zinc-blende gallium(III) nitride by rev-vdW-DF2 -> cell volume V 94.42 Å³, number of atoms in the cell 8
K2ReH9 [P-62m] by BLYP -> cell volume V (Z = 3) 472.3 Å³
tausonite (STO) by PBE -> cell volume V 61.06 Å³, number of formula units Z 1, volume per atom 12.21 Å³
Al₅P₄Sb [Imm2] by GFN1-xTB (tight binding) -> cell volume V 439.0 Å³, number of formula units Z 2
tetraphosphorus nonasulfide (P₄S₉) [P2₁/c] by PET-OMAD-S+D3(BJ) (machine-learned potential) -> cell volume V (Z = 4) 1146 Å³
Ga₄PAs₃ [Amm2] by GFN1-xTB (tight binding) -> cell volume V 377.7 Å³, number of atoms in the cell 16
Zr₃NiPdCuAl₃ [P-6] by PBEsol -> cell volume V 147.3 Å³, number of atoms in the cell 9
rock-salt ZrC [Fm-3m] by rev-vdW-DF2 -> cell volume V (Z = 4) 103.6 Å³